DFT results

Calculations on C15 Ir2Ho(111) (outermost layer half a plane of Ir, subsurface Ho) with r2SCAN meta-GGA yield an Ir surface-atom displacement along the outward normal, referenced to the slab center of -0.09 angstrom. With r²SCAN+rVV10, we obtain for AlIn3As4(100) (P-43m) (outermost layer half a plane of In, subsurface 2 As) an In surface-atom displacement along the outward normal, referenced to the slab center of -1.20 angstrom. With r2SCAN meta-GGA, we obtain for SrGe2O5(011) (C2/c) (outermost layer O, subsurface O, O and SrO) an O surface-atom displacement along the outward normal, referenced to the slab center of -0.12 angstrom. Calculations on the (110) surface of TaRu3 (Pm-3m) (ending in half a plane of Ru over TaRu) with r2SCAN meta-GGA yield a Ru surface-atom displacement along the outward normal, referenced to the slab center of -0.17 angstrom. With r2SCAN meta-GGA, we obtain for Zn2V3(101) (I4/mmm) (outermost layer Zn, subsurface V) a Zn surface-atom displacement along the outward normal, referenced to the slab center of -0.05 angstrom. Calculations on AuBaP(0001) (P63/mmc) (outermost layer half a plane of Ba, subsurface AuP) with r²SCAN+rVV10 yield a Ba surface-atom displacement along the outward normal, referenced to the slab center of -0.34 angstrom. Calculations on Co6Ge2B(010) (Amm2) (outermost layer Co, subsurface Ge) with r2SCAN meta-GGA yield a Co surface-atom displacement along the outward normal, referenced to the slab center of -0.17 angstrom. Calculations on CoHfP(210) (Pnma) (outermost layer P, subsurface Hf) with r2SCAN meta-GGA yield a P surface-atom displacement along the outward normal, referenced to the slab center of 0.01 angstrom. With r2SCAN meta-GGA, we obtain for the (110) surface of Tb3Cu3Sb4 (I-43d) (ending in half a plane of TbCu over Sb) a Tb surface-atom displacement along the outward normal, referenced to the slab center of -0.38 angstrom and a Cu surface-atom displacement along the outward normal, referenced to the slab center of -0.27 angstrom. Calculations on Sn2PtSr2(010) (C2/m) (outermost layer Sn2PtSr2, subsurface Sn2PtSr2) with r2SCAN meta-GGA yield a Pt surface-atom displacement along the outward normal, referenced to the slab center of -0.28 angstrom. Calculations on AlZrAu2(111) (Fm-3m) (outermost layer half a plane of Al, subsurface Au) with r2SCAN meta-GGA yield an Al surface-atom displacement along the outward normal, referenced to the slab center of -0.37 angstrom. Calculations on Y5LaS6(001) (C2/m) (outermost layer half a plane of LaY2, subsurface 3 S) with r2SCAN meta-GGA yield a La surface-atom displacement along the outward normal, referenced to the slab center of -0.02 angstrom and an Y surface-atom displacement along the outward normal, referenced to the slab center of -0.24 angstrom. Calculations on AgY(111) (Pm-3m) (outermost layer half a plane of Ag, subsurface Y) with r2SCAN meta-GGA yield an Ag surface-atom displacement along the outward normal, referenced to the slab center of -0.38 angstrom. With r2SCAN meta-GGA, we obtain for monoclinic MoGd2O6(010) (outermost layer 2 O, subsurface 2 O, 2 O and 3 Gd) an O surface-atom displacement along the outward normal, referenced to the slab center of -0.18 angstrom. Calculations on Al2CoMn2B2(001) (Cmmm) (outermost layer half a plane of Mn2Co, subsurface Al2B2) with r2SCAN meta-GGA yield a Mn surface-atom displacement along the outward normal, referenced to the slab center of 0.07 angstrom and a Co surface-atom displacement along the outward normal, referenced to the slab center of -0.02 angstrom. With r2SCAN meta-GGA, we obtain for Tm11Ce4S22(001) (C2/m) (outermost layer S, subsurface S) a S surface-atom displacement along the outward normal, referenced to the slab center of -0.56 angstrom. Calculations on potassium monophosphide(010) (P212121) (outermost layer K, subsurface P and K) with r²SCAN+rVV10 yield a K surface-atom displacement along the outward normal, referenced to the slab center of -0.05 angstrom. Calculations on the (100) surface of BaIn2O4 (P21/c) (ending in O over BaIn) with r2SCAN meta-GGA yield an O surface-atom displacement along the outward normal, referenced to the slab center of 0.16 angstrom. Calculations on BiNb5(130) (Cmmm) (outermost layer half a plane of Nb, subsurface Nb and Nb2Bi) with r2SCAN meta-GGA yield a Nb surface-atom displacement along the outward normal, referenced to the slab center of -0.18 angstrom. Calculations on the (100) surface of LaIr2 (Fd-3m) (ending in half a plane of Ir over La) with r2SCAN meta-GGA yield an Ir surface-atom displacement along the outward normal, referenced to the slab center of -0.27 angstrom. Calculations on InPtEr(10-10) (P-62m) (outermost layer Er, subsurface Pt) with r2SCAN meta-GGA yield an Er surface-atom displacement along the outward normal, referenced to the slab center of -0.26 angstrom. Calculations on AgTiZr2(101) (P4/mmm) (outermost layer half a plane of Ti, subsurface Zr) with r2SCAN meta-GGA yield a Ti surface-atom displacement along the outward normal, referenced to the slab center of -0.22 angstrom. With r2SCAN meta-GGA, we obtain for Sn4Mn4La3(011) (Immm) (outermost layer La, subsurface Mn, Sn, Sn and Mn) a La surface-atom displacement along the outward normal, referenced to the slab center of -0.10 angstrom. Calculations on NiCoAs4(100) (P2/m) (outermost layer half a plane of Ni, subsurface As) with r2SCAN meta-GGA yield a Ni surface-atom displacement along the outward normal, referenced to the slab center of -0.50 angstrom.